First-principles data

Crystal & Symmetry & Theory & Result \\
\hline
SrCu3Si & P4/nmm & r²SCAN & average Bader charge of Sr 1.37 e; average Bader charge of Cu -0.33 e; average Bader charge of Si -0.39 e \\
PtMgBa & Pnma & r²SCAN & average Bader charge of Ba 1.15 e; average Bader charge of Mg 1.31 e; average Bader charge of Pt -2.46 e \\
CaAu6Al4 & P-6m2 & r²SCAN & average Bader charge of Ca 1.46 e; average Bader charge of Au -1.41 e; average Bader charge of Al 1.75 e \\
Mn₂AgKBr₆ & C2/c & r²SCAN+U+rVV10 & average Bader charge of K 0.84 e; average Bader charge of Ag 0.50 e; average Bader charge of Mn 1.32 e; average Bader charge of Br -0.66 e \\
BeYTlF₆ & P2₁/m & r²SCAN & average Bader charge of Tl 0.90 e; average Bader charge of Y 2.43 e; average Bader charge of Be 1.78 e; average Bader charge of F -0.85 e \\
AlCo₂Ho₆ & Immm & r²SCAN & average Bader charge of Ho 0.95 e; average Bader charge of Co -1.87 e; average Bader charge of Al -1.94 e \\
KN₂SO₂F₅ & P2₁/m & r²SCAN+rVV10 & average Bader charge of K 0.91 e; average Bader charge of N 0.05 e; average Bader charge of S 3.58 e; average Bader charge of O -0.58 e; average Bader charge of F -0.69 e \\
BiSrNa & P6̄2m & r²SCAN+rVV10 & average Bader charge of Na 0.77 e; average Bader charge of Sr 1.37 e; average Bader charge of Bi -2.13 e \\
Ba2SbBr & C2/c & r²SCAN+rVV10 & average Bader charge of Ba 1.36 e; average Bader charge of Sb -1.85 e; average Bader charge of Br -0.87 e \\
C₁₀H₁₈N₂O₃ & P2₁ & r²SCAN+rVV10 & average Bader charge of C 0.40 e; average Bader charge of H 0.06 e; average Bader charge of O -1.15 e; average Bader charge of N -0.83 e \\
CeKRbBr₆ & P3̄1c & r²SCAN+rVV10 & average Bader charge of Rb 0.86 e; average Bader charge of K 0.86 e; average Bader charge of Ce 2.06 e; average Bader charge of Br -0.63 e \\
PtRhY₂Si₄ & Amm2 & r²SCAN & average Bader charge of Y 1.74 e; average Bader charge of Rh -1.74 e; average Bader charge of Pt -2.35 e; average Bader charge of Si 0.15 e \\